Calculated properties

- Ir₅Mo (Cmmm): r²SCAN states at the Fermi level 0.66 per eV per atom
- Pt₅SrSi₂ (Immm): r²SCAN states at the Fermi level 0.31 per eV per atom
- Al₂IrBa₂ (R3̄m): r²SCAN states at the Fermi level 0.57 per eV per atom
- Ti₂CaN₃ (Immm): r²SCAN states at the Fermi level 0.42 per eV per atom
- Cu₃Rh₂Sr (Cmcm): r²SCAN states at the Fermi level 0.48 per eV per atom
- SnIn₈La₂ (P4/mmm): r²SCAN states at the Fermi level 0.49 per eV per atom
- TiNd₃Sb₅ (P6₃/mcm): r2SCAN+rVV10 states at the Fermi level 0.35 per eV per atom
- AlGa₂Zn (P4/mmm): r²SCAN states at the Fermi level 0.33 per eV per atom